Calculations on FeInMoO6 (P21) with r2SCAN+U yield a maximum local magnetic moment of 3.89 μ_B, a μ_0M_s of 0.00 T and an energy of the lowest non-ferromagnetic order relative to the ferromagnetic state of -159 meV per magnetic atom.
Calculations on electrons in Li3As (P63/mmc) with r2SCAN with spin–orbit coupling (remark: The undoped crystal's own electrons and holes change the coefficient by 10 μV/K or more up to 10¹⁸ per cm³ at 900 K, and the second set's often at heavier doping and lower temperature too. Those values hang on the gap, and on giving electrons and holes the same relaxation time. r2SCAN usually makes a gap too narrow. HSE06 gives these bands a gap of 1.08 eV) yield a Seebeck coefficient S at T = 300 K and doping concentration 1e+18 cm⁻³ of -402 μV K⁻¹, a Seebeck coefficient S at T = 300 K and doping concentration 1e+19 cm⁻³ of -211 μV K⁻¹ and a Seebeck coefficient S at T = 300 K and doping concentration 1e+20 cm⁻³ of -68 μV K⁻¹.